Simulation summary

HSE06 + SOC predicts that the junction between Ge and Ge₁₋ₓSnₓ (x = 0.125), coherently strained to (001)-oriented Ge has a calculated first layer's gap of 0.716 eV.